DFT results

* V6SiAs [Pm-3]: r2SCAN formation energy -0.53 eV/atom
* Pt3RhSe4I2F2 [P1, triclinic]: rev-vdW-DF2 formation energy -0.53 eV/atom
* AuCu2In [I-4m2, tetragonal]: LAK (remark: doubtful: it includes the strain energy of another functional's geometry) formation energy -0.01 eV/atom
* Ni5PtB6 [Cm, monoclinic]: r2SCAN formation energy -0.11 eV/atom
* Pt2Si3 [Pnma, orthorhombic]: r2SCAN formation energy -0.54 eV/atom
* Hf4CO [Cmmm]: HSE06 formation energy -1.23 eV/atom
* LiAg2SbSe4 [P-42m]: PBEsol formation energy -0.16 eV/atom
* LiMgPdPb [F-43m]: r2SCAN formation energy -0.47 eV/atom
* Ag4CoS3 [I4/mmm, tetragonal]: r2SCAN+rVV10 formation energy 0.01 eV/atom
* As2TeSe2 [Pnma]: r2SCAN+rVV10 formation energy -0.04 eV/atom
* LaPd2Si [Cmcm]: r2SCAN formation energy -0.88 eV/atom
* AmBr2 [Pnma]: r2SCAN+rVV10 formation energy -2.07 eV/atom
* Sr2Al2Se5 [C2/c]: r2SCAN formation energy -1.62 eV/atom
* Mg8(TeO4)(SO4)7 [Cm]: r2SCAN0 formation energy -2.09 eV/atom
* ZnSb2 [I-42d, tetragonal]: r2SCAN+rVV10 formation energy 0.03 eV/atom
* CsNaMoO4 [F-43m]: r2SCAN+rVV10 formation energy -2.18 eV/atom
* Sr3MnN4 [P1, triclinic]: r2SCAN formation energy -0.79 eV/atom
* Fe4Co8GaSi3 [R-3m, rhombohedral]: r2SCAN formation energy -0.39 eV/atom
* ThCr4Al8 [I4/mmm, tetragonal]: r2SCAN formation energy -0.28 eV/atom
* Rh3Pt4Cu2 [C2/m, monoclinic]: r2SCAN formation energy -0.06 eV/atom
* Hf3Zr2P2 [C2/m, monoclinic]: r2SCAN formation energy -0.93 eV/atom
* NaMgScWO6 [R3, rhombohedral]: r2SCAN formation energy -2.84 eV/atom
* HfNb3Al2C2 [P3m1]: r2SCAN formation energy -0.64 eV/atom
* HfTiNi2Si8 [P2/m, monoclinic]: r2SCAN+rVV10 formation energy -0.35 eV/atom